Simulation summary

LuYGeAs (R3m) | r²SCAN+rVV10 | enthalpy of formation -1.25 eV atom⁻¹